Calculated properties

intermetallic CaLa₂Ag₆ [P6/mmm, hexagonal]; MS0; electronic density of states near the Fermi level (within about 0.4 eV): 0.629 states/eV per atom
intermetallic RuCo₅Al₆ [C2/m, monoclinic]; r²SCAN; cell parameter a: 4.034 Å; b: 12.11 Å; c lattice constant: 5.715 Å
PtCu3 [P4/nmm], +2.4% biaxial strain in the (001) plane, other dimensions held; r²SCAN; electronic density of states near the Fermi level (within about 0.2 eV): 0.471 states/eV per atom; mean in-plane stress σ_∥ (positive = tensile): 8.556 GPa
Cu3Cd [P63/mmc]; r²SCAN; heat of formation: 0.05 eV atom⁻¹
Na₃Cr₃MoO₈ (sodium chromium molybdenum oxide) [C2/m, monoclinic]; HSE; theoretical minimum direct energy gap: 1.65 eV
wolframite-type nickel molybdate; PBEsol+U; static ε_r: 17.2
intermetallic Cr₂Ni₉Rh [P4/mmm, tetragonal]; r²SCAN; partial DOS of Cr 3d states at E_F per eV and Cr atom: 1.52; partial DOS of Ni 3d states at E_F per eV and Ni atom: 0.87; partial DOS of Rh 4d states at E_F per eV and Rh atom: 1.05
Ba₂₀Ta₈O₃₉ (barium tantalum oxide) [C2, monoclinic]; r²SCAN (remark: metallic, and in good metals electrons carry most of the heat); Pugh's ductility index (B/G): 2.21; longitudinal wave velocity: 4.67 km s⁻¹; transverse sound velocity: 2.48 km s⁻¹; average sound velocity: 2.77 km s⁻¹; θ_D: 321 K; glass limit of κ_lat: 0.81 W/m-K
Ac(CN2)F [Cmcm]; r²SCAN; heat of formation: -1.94 eV atom⁻¹
YSb₅O₁₂ [R3̄m, rhombohedral]; r²SCAN; ω_max: 840 cm⁻¹; highest longitudinal-optic mode frequency at the Brillouin zone centre: 828 cm⁻¹; mean phonon frequency: 365 cm⁻¹; first-moment Debye temperature: 701 K; maximum phonon gap width Δω_max: 56 cm⁻¹; phonon zero-point energy E_ZP: 68.0 meV per atom
Cs₂ZnBr₄ (cesium tetrabromozincate) [Pnma, orthorhombic]; r²SCAN+rVV10; electron DOS effective mass: 0.38 m₀; conduction band effective density of states N_c at room temperature: 5.8e+18 cm⁻³; E_CB2 − E_CB1: 0.54 eV; effective hole mass: 1.4 m₀; hole DOS effective mass: 2.7 m₀; 300 K effective density of valence-band states N_V: 1.1e+20 cm⁻³
NdCu₄P₂ (neodymium copper phosphide) [Pnnm, orthorhombic], (010) face; RPBE (remark: relaxed again to a volume 11% larger than its try's); hydrogen adsorption energy calculated with the RPBE functional: -0.29 eV; ΔE_ads(CH₃) at the RPBE level: 0.44 eV; E_ads(H) − E_ads(CH₃) (RPBE): -0.73 eV
intermetallic Ba₅Ag₂Bi [I4/mcm, tetragonal]; r²SCAN; spin contribution to the total magnetic moment with SOC: 0.36 μB per formula unit
Ag₂HgSiSeS₃ [Cm, monoclinic]; r²SCAN shifted to the HSE06 gap; theoretical energy difference ΔE (absorption onset minus band gap): 0.26 eV; direct absorption onset at α = 10 μm⁻¹: 2.70 eV; direct-transition absorption coefficient α(589 nm): 4.2 per μm; ideal PCE at 0.5 μm absorber thickness (direct transitions only): 23.9 %
CdGeAsP [Cc, monoclinic], O-for-P substitution (OP), in the growth regime where the defect forms most readily; r²SCAN with HSE06 band edges; formation energy with the Fermi level at midgap: 2.12 eV
GeS₂ (germanium disulfide) [I4̄2d, tetragonal]; r²SCAN; electron effective mass in the ab plane: 1.4 m₀; conduction-band effective mass along c: 0.78 m₀
intermetallic Ba₃Ca₂Bi₃ [P6₃/mcm, hexagonal]; r²SCAN+rVV10; stiffness coefficient c11: 64.7 GPa; stiffness coefficient c12: 27.1 GPa; stiffness coefficient c13: 8.5 GPa; stiffness coefficient c33: 53.7 GPa; stiffness coefficient c44: 14.3 GPa
Rb₃Sr₂PuO₆ (rubidium strontium plutonium oxide) [C2/m, monoclinic]; r²SCAN+U; V_zz(Sr): 8.77 ×10²¹ V/m²; η_Q(Sr): 0.04; absolute value of eQV_zz/h at the strontium nucleus: 64.7 MHz; highest nuclear quadrupole resonance frequency of strontium: 10.8 MHz
Te₂Se [R3m, rhombohedral], neutral Se vacancy (VSe), 48-atom supercell, Te-rich conditions; rVV10; defect formation energy: 0.93 eV
intermetallic Mg₂NbIr [F4̄3m, cubic]; r²SCAN; V/N: 16.4 Å³ per atom
ZrSn₂PtS₈ (zirconium tin platinum sulfide) [P3m1, trigonal], +2% uniaxial deformation along [11̄00]; r²SCAN+rVV10 (remark: doubtful); CBM effective mass: 0.67 m₀
HoZrSb (holmium zirconium antimonide) [I4/mmm, tetragonal], (101) face, terminated by half a layer of Ho over Sb; r²SCAN+rVV10; work function: 3.56 eV
Zn₃In₂Te₆ (zinc indium telluride) [R3, rhombohedral]; HSE06 + SOC; relaxation-time-normalized electrical conductivity of the undoped crystal at 900 K: 0.0017 ×10¹⁸ per Ω m s
Mo₃(P₂O₇)₂ [P1̄, triclinic]; r²SCAN+U; net magnetization: 0.00 μB per atom